First-principles data

formula & symmetry & theory & unit cell volume [Å³] & number of formula units Z \\
\hline
BaY2O2 & I4/mmm, No. 139 & r2SCAN+rVV10 & 287.5 & 2 \\